Calculated properties

## Ta2V3W intermetallic (R-3m)
SevenNet-0 (machine-learned potential) results
unit cell volume (hexagonal axes, Z = 3): 283.3 Å³
volume per atom: 15.74 Å³

## TaV3Cr2Co2 intermetallic (I4mm)
DFT-PBEsol results
volume of the conventional unit cell: 197.4 Å³
number of formula units Z: 2

## zirconium platinum sulfide ZrPt3S8 (P-3m1)
rVV10 results
cell volume V: 244.9 Å³
number of atoms in the cell: 12

## LaMgCuGa intermetallic (F-43m)
DFT (r2SCAN) results
cell volume V: 342.1 Å³
number of formula units Z: 4
volume per atom: 21.38 Å³

## rutile FeF2 (P42/mnm)
DFT-PBEsol results
unit cell volume (Z = 2): 71.78 Å³

## MgHg3TeSe3 (Cm)
PET-OMAD-S (machine-learned potential) results
unit cell volume: 473.0 Å³
number of formula units Z: 2

## barium strontium ruthenium sulfide Ba2SrRuS6 (R-3)
MACE-MPA-0 (machine-learned potential) results
unit cell volume (hexagonal axes, 30 atoms): 792.5 Å³

## Rh2CuTi3 intermetallic (Cmmm)
DFT (r2SCAN) results
conventional cell volume (12 atoms): 174.8 Å³

## C18H22NiO14 (P-1)
r²SCAN+rVV10 results
unit-cell volume (55 atoms): 475.8 Å³
volume per atom: 8.650 Å³

## Zn2F3I (Cm)
r²SCAN+D3(BJ) results
unit cell volume: 259.9 Å³
number of formula units Z: 2
volume per atom: 21.66 Å³

## Pd4Pt4Ag intermetallic (I4/mmm)
DFT-PBEsol results
cell volume V (Z = 2): 268.6 Å³
volume per atom: 14.92 Å³

## rubidium zirconium selenide Rb2ZrSe3 (Cmcm)
DFT-PBE results
cell volume V: 861.1 Å³
number of formula units Z: 4

## TaW5 (Cmmm)
DFT-PBEsol results
conventional cell volume: 191.3 Å³
number of formula units Z: 2

## silver tungsten oxide Ag2WO4 (P31m)
DFT (r2SCAN) results
unit cell volume (Z = 1): 93.59 Å³

## Lu2W3O12 (Pbcn)
r²SCANh results
cell volume V: 1371 Å³
number of atoms in the cell: 68

## strontium yttrium platinum arsenide SrYPt2As2 (P63/mmc)
DFT (r2SCAN) results
cell volume: 264.0 Å³
number of formula units Z: 2
volume per atom: 22.00 Å³

## CSi5N8 (R-3m)
DFT-PBE results
unit cell volume (hexagonal axes, Z = 3): 341.2 Å³
volume per atom: 8.123 Å³

## calcium lead selenide CaPbSe2 (P4/mmm)
DFT (r2SCAN) results
volume of the conventional unit cell: 112.1 Å³
number of atoms in the cell: 4

## barium strontium yttrium sulfide BaSrY2S5 (Pnma)
DFT (r2SCAN) results
unit cell volume (36 atoms): 950.8 Å³

## MnFePtNi9 intermetallic (P4mm)
SevenNet-0 (machine-learned potential) results
unit cell volume: 136.9 Å³
number of atoms in the cell: 12

## scandium indium sulfide Sc2InS (R-3m)
AM05 results
unit cell volume (hexagonal axes): 243.5 Å³
number of atoms in the cell: 12

## yttrium scandium sulfide YScS2 (R-3m)
DFT (r2SCAN) results
unit cell volume (hexagonal axes): 232.6 Å³
number of atoms in the cell: 12
volume per atom: 19.38 Å³

## demicheleite-(Cl) (BiSCl) (Pnma)
DFT-PBEsol results
unit-cell volume: 305.8 Å³
number of formula units Z: 4

## Pb4SeTe3 (Cmmm)
DFT-PBEsol results
cell volume: 514.7 Å³
number of formula units Z: 2

## LaAsS (I4/mmm)
DFT (r2SCAN) results
unit cell volume (12 atoms): 285.0 Å³
volume per atom: 23.75 Å³

## actinium tantalum oxide AcTaO4 (Pnma)
DFT (r2SCAN) results
conventional cell volume (72 atoms): 1026 Å³

## thallium sulfide Tl3S2 (Pm)
r²SCAN+rVV10 results
conventional cell volume: 289.9 Å³
number of formula units Z: 2

## MgHg2Te3 (I-4m2)
PET-MAD-S 1.6 (machine-learned potential) results
unit-cell volume: 418.6 Å³
number of atoms in the cell: 12

## MnP-type NiSi (Pnma)
DFT-PBE results
volume of the conventional unit cell (8 atoms): 97.81 Å³

## Ta6WMo intermetallic (I4/mmm)
EAM (force field) results
cell volume V (16 atoms): 277.5 Å³
volume per atom: 17.34 Å³

## calcium bismuth oxide CaBiO3 (R-3)
DFT (r2SCAN) results
volume of the conventional unit cell (hexagonal axes, Z = 6): 453.4 Å³
volume per atom: 15.11 Å³

## TaNi2In intermetallic (Fm-3m)
hybrid DFT (HSE06) results
unit cell volume (Z = 4): 229.3 Å³